Simulation summary

Ca1 S8 Ti4 (R-3m) by MACE-MPA-0 (machine-learned potential) → unit cell volume (hexagonal axes) 826.6 Å³, number of atoms in the cell 39, volume per atom 21.19 Å³
Ga4AlAsPSb3 (Cm) by DFT (r2SCAN) → cell volume 514.9 Å³, number of formula units Z 2